Computed values

PET-OMat-S (machine-learned potential) predicts that Au4 In3 Sn3 (P3m1) has a unit cell volume of 247.2 Å³ and a number of atoms in the cell of 10.

r2SCAN+SOC gives Mg2 Rh2 Sn1 (P-3m1) a unit cell volume (5 atoms) of 91.80 Å³ and a volume per atom of 18.36 Å³.

HSE gives olivine-type beryllium aluminate a unit cell volume of 226.8 Å³, a number of atoms in the cell of 28 and a volume per atom of 8.100 Å³.

r2SCAN+rVV10 predicts that C12H14Cl2N2OSZn (P-1) has a unit cell volume of 704.9 Å³ and a number of formula units Z of 2.